First-principles data

At the SCAN+rVV10 level, LaAg4Zn (Cmmm, No. 65) shows a volume of the conventional unit cell of 240.3 Å³ and a number of atoms in the cell of 12. At the r2SCAN+rVV10 level, C4H14Br4N2Pd (P21/c, No. 14) shows a cell volume of 560.5 Å³ and a number of atoms in the cell of 50. At the r²SCAN level, Sn3Te2Se (R32, No. 155) shows a unit cell volume (hexagonal axes, 18 atoms) of 548.2 Å³ and a volume per atom of 30.46 Å³. At the r2SCAN+rVV10 level, IrPt3Cu2Au2As (Amm2) shows a unit cell volume (Z = 2) of 272.2 Å³ and a volume per atom of 15.12 Å³. According to r²SCAN, CuGaTe2 (C2/m, No. 12) has a unit-cell volume of 180.7 Å³ and a number of atoms in the cell of 8. At the GAM level, NaScH4 (Cmcm, No. 63) shows a volume of the conventional unit cell (24 atoms) of 314.4 Å³. According to r²SCAN, Mn3Ni2Zn (P4/mmm, No. 123) has a volume of the unit cell (6 atoms) of 78.36 Å³. According to r²SCAN, PbHo2Te4 (P2/m) has a cell volume of 249.4 Å³, a number of formula units Z of 1 and a volume per atom of 35.63 Å³.